La₃Ag₄Si₄ (Immm, #71) by r2SCAN meta-GGA -> Fermi-level density of states 0.42 per eV per atom